compound & symmetry & system & functional & result & experiment \\
\hline
CaCN2 & R-3m, no. 166 & - & SevenNet-l3i5 (machine-learned potential) & Voigt–Reuss–Hill shear modulus 22.99 GPa; VRH Young's modulus 62.32 GPa; c11 99.93 GPa; c12 40.43 GPa; c13 51.38 GPa; c33 192.4 GPa & - \\
BPS4 & I-4, no. 82 & - & PET-OMAD-S (machine-learned potential) & Voigt–Reuss–Hill shear modulus 31.23 GPa; VRH Young's modulus 75.41 GPa; c11 90.12 GPa; c12 7.53 GPa; c13 30.07 GPa; c33 70.76 GPa & - \\
GaAl2As3 & I-4m2, no. 119 & - & PET-OMAD-S (machine-learned potential) & Voigt–Reuss–Hill shear modulus 36.57 GPa; VRH Young's modulus 92.61 GPa; polycrystalline Poisson's ratio ν (Hill average) 0.266; empirically predicted hardness H_V 5.522 GPa; polycrystalline longitudinal sound velocity 5.215 km s⁻¹; transverse sound velocity v_t of the polycrystalline aggregate 2.944 km s⁻¹ & - \\
rock-salt SrO & - & - & DFT (LDA) & Voigt–Reuss–Hill shear modulus 64.23 GPa; VRH Young's modulus 160.1 GPa; c11 210.2 GPa; c12 52.37 GPa; c44 55.96 GPa; polycrystalline Poisson's ratio ν (Hill average) 0.246 & shear modulus 58.7 GPa, Young's modulus 143 GPa (cubic, 293 K, polycrystal average from single-crystal data), C11 160.1 GPa (rock salt, single crystal), C12 45 GPa (NaCl type, single crystal, 298 K, adiabatic), C44 55.6 GPa (298 K), Poisson's ratio 0.212 (rock salt, single crystal, 300 K, Hill average from single-crystal constants, ultrasonic pulse) \\
rock-salt BaTe & - & - & DFT-PBEsol & Voigt–Reuss–Hill shear modulus 17.80 GPa; VRH Young's modulus 45.08 GPa; c11 78.33 GPa; c12 8.99 GPa; c44 11.00 GPa & - \\
Be & P63/mmc, no. 194 & - & PET-OMAD-S (machine-learned potential) & Voigt–Reuss–Hill shear modulus 133.7 GPa; VRH Young's modulus 292.1 GPa; c11 280.2 GPa; c12 39.33 GPa; c13 32.12 GPa; c33 308.4 GPa & shear modulus 147 GPa, Young's modulus 290 GPa (hcp, 298 K), C11 292.3 GPa (hcp, single crystal, 298 K), C12 26.7 GPa (hcp, single crystal), C13 14 GPa (single crystal, 298 K, adiabatic), C33 336.4 GPa (single crystal, 298 K, adiabatic) \\
ZnGeN2 & R-3m, no. 166 & -0.5% biaxial strain in the (0001) plane & DFT-PBEsol & Voigt–Reuss–Hill shear modulus 105.4 GPa; VRH Young's modulus 273.4 GPa; c11 464.0 GPa; c12 133.7 GPa; c13 98.60 GPa & - \\
MoSiC2 & P3m1, no. 156 & - & PET-OMAD-S (machine-learned potential) & Voigt–Reuss–Hill shear modulus 70.12 GPa; VRH Young's modulus 189.9 GPa; c11 318.0 GPa; c12 135.7 GPa; c13 156.0 GPa; c33 449.5 GPa & - \\
Ti2HfC2N & I4mm, no. 107 & - & PET-OMat-S (machine-learned potential) & Voigt–Reuss–Hill shear modulus 175.1 GPa; VRH Young's modulus 423.6 GPa; c11 464.8 GPa; c12 136.7 GPa; c13 114.1 GPa; c33 532.2 GPa & - \\
KScSn2O6 & Amm2, no. 38 & - & MACE-MPA-0 (machine-learned potential) & Voigt–Reuss–Hill shear modulus 60.40 GPa; VRH Young's modulus 154.8 GPa; polycrystalline Poisson's ratio ν (Hill average) 0.281; polycrystalline longitudinal sound velocity 6.297 km s⁻¹; transverse sound velocity v_t of the polycrystalline aggregate 3.474 km s⁻¹; Debye temperature derived from elastic moduli 479.9 K & - \\
Al3P2As & P3m1, no. 156 & - & PET-OMAD-S (machine-learned potential) & Voigt–Reuss–Hill shear modulus 40.36 GPa; VRH Young's modulus 103.2 GPa; c11 140.0 GPa; c12 51.82 GPa; c13 42.08 GPa; c33 148.3 GPa & - \\
Ca2VPtO6 & C2/m & - & PET-OMat-S (machine-learned potential) & Voigt–Reuss–Hill shear modulus 74.98 GPa; VRH Young's modulus 193.2 GPa; polycrystalline Poisson's ratio ν (Hill average) 0.288; polycrystalline longitudinal sound velocity 6.419 km s⁻¹; transverse sound velocity v_t of the polycrystalline aggregate 3.501 km s⁻¹; Debye temperature derived from elastic moduli 515.6 K & - \\
CsBiF4 & R-3m, no. 166 & - & SevenNet-l3i5 (machine-learned potential) & Voigt–Reuss–Hill shear modulus 15.67 GPa; VRH Young's modulus 42.00 GPa; c11 66.34 GPa; c12 45.01 GPa; c13 25.38 GPa; c33 70.93 GPa & - \\
CdZn2Se2Te & P3m1, no. 156 & - & Stillinger-Weber (force field) & Voigt–Reuss–Hill shear modulus 28.15 GPa; VRH Young's modulus 73.43 GPa; c11 111.4 GPa; c12 47.18 GPa; c13 38.05 GPa; c33 96.37 GPa & - \\
AlPSe4 & I-4, no. 82 & - & PET-OMat-S (machine-learned potential) & Voigt–Reuss–Hill shear modulus 9.68 GPa; VRH Young's modulus 24.00 GPa; c11 28.39 GPa; c12 0.57 GPa; c13 15.46 GPa; c33 27.09 GPa & - \\
fergusonite YNbO4 & - & - & PET-OMAD-S (machine-learned potential) & Voigt–Reuss–Hill shear modulus 64.59 GPa; VRH Young's modulus 169.4 GPa; maximum zone-centre vibrational frequency of the computational cell 787.1 1/cm; polycrystalline Poisson's ratio ν (Hill average) 0.312; polycrystalline longitudinal sound velocity 6.476 km s⁻¹; transverse sound velocity v_t of the polycrystalline aggregate 3.388 km s⁻¹ & - \\